## Ba2Au6Sn3 [P-62m]
r2SCAN results
perceptual lightness L*: 74
a* value: 7
yellowness (b*): 1
CIELAB chroma C*: 7

## tetragonal BiMg4 [I4/m, No. 87]
r2SCAN results
perceptual lightness L*: 90
a* value: -1
yellowness (b*): 1
CIELAB chroma C*: 1

## hexagonal CuNi5Ge3 [P63/mcm, No. 193]
r2SCAN results
perceptual lightness L*: 72
a* value: 2
yellowness (b*): 6
CIELAB chroma C*: 6

## cubic BiEr [Fm-3m, No. 225]
r2SCAN+rVV10 results
perceptual lightness L*: 70
a* value: 0.00
yellowness (b*): 0.00
CIELAB chroma C*: 0.00

## SrPd3P [P4/nmm]
r2SCAN results
perceptual lightness L*: 76
a* value: -2
yellowness (b*): 5
CIELAB chroma C*: 5

## hexagonal AlPtTi [P-62c, No. 190]
r2SCAN results
perceptual lightness L*: 79
a* value: 4
yellowness (b*): -1
CIELAB chroma C*: 4

## tetragonal Zn2Y3Ca [P4/mmm, No. 123]
r2SCAN results
perceptual lightness L*: 79
a* value: -2
yellowness (b*): 9
CIELAB chroma C*: 10

## tetragonal Al3ZnLa [I-4m2, No. 119]
r2SCAN results
perceptual lightness L*: 81
a* value: 1
yellowness (b*): -3
CIELAB chroma C*: 3

## monoclinic Zn4Mg7Ba3 [C2/m, No. 12]
r2SCAN results
perceptual lightness L*: 85
a* value: 1
yellowness (b*): 4
CIELAB chroma C*: 4

## tetragonal Al2InAg2 [P4/mbm, No. 127]
r2SCAN results
perceptual lightness L*: 91
a* value: 0.00
yellowness (b*): -1
CIELAB chroma C*: 1

## Mg5InSn6 [Immm]
r2SCAN results
perceptual lightness L*: 91
a* value: 2
yellowness (b*): 1
CIELAB chroma C*: 2

## tetragonal Au2Cu5Pt [I4/mmm, No. 139]
r2SCAN results
perceptual lightness L*: 83
a* value: 1
yellowness (b*): 6
CIELAB chroma C*: 6

## Mo2AsS2 [P21/m]
r2SCAN results
perceptual lightness L*: 71
a* value: -2
yellowness (b*): -3
CIELAB chroma C*: 3

## orthorhombic GaPdMg [Pnma, No. 62]
r2SCAN results
perceptual lightness L*: 84
a* value: -2
yellowness (b*): 16
CIELAB chroma C*: 16

## rhombohedral In4Pd2Mg [R-3m, No. 166]
r2SCAN results
perceptual lightness L*: 87
a* value: 6
yellowness (b*): 3
CIELAB chroma C*: 7

## orthorhombic PbRu2Ce2 [Cmmm, No. 65]
r2SCAN results
perceptual lightness L*: 81
a* value: 2
yellowness (b*): 2
CIELAB chroma C*: 3

## tetragonal AlIn3Ag4Sr2 [P-4m2, No. 115]
r2SCAN results
perceptual lightness L*: 89
a* value: -5
yellowness (b*): 15
CIELAB chroma C*: 16

## Hf2PdPt [Pmn21]
r2SCAN results
perceptual lightness L*: 76
a* value: -1
yellowness (b*): 8
CIELAB chroma C*: 8

## hexagonal Ru3Sc3GeP2 [P-62m, No. 189]
r2SCAN results
perceptual lightness L*: 73
a* value: 4
yellowness (b*): -2
CIELAB chroma C*: 4

## orthorhombic Ga2HfSc [Amm2, No. 38]
r2SCAN results
perceptual lightness L*: 74
a* value: -4
yellowness (b*): 12
CIELAB chroma C*: 12

## FeRuSi2 [Pmma]
r2SCAN results
perceptual lightness L*: 72
a* value: -2
yellowness (b*): -2
CIELAB chroma C*: 3

## tetragonal SnAg9Mg2 [P4/mmm, No. 123]
r2SCAN results
perceptual lightness L*: 89
a* value: 3
yellowness (b*): 11
CIELAB chroma C*: 11

## tetragonal Pd2LaAs2 [P4/nmm, No. 129]
r2SCAN results
perceptual lightness L*: 72
a* value: -1
yellowness (b*): -2
CIELAB chroma C*: 2

## tetragonal InMgSc2N [P4/mmm, No. 123]
r2SCAN results
perceptual lightness L*: 73
a* value: -3
yellowness (b*): 0.00
CIELAB chroma C*: 3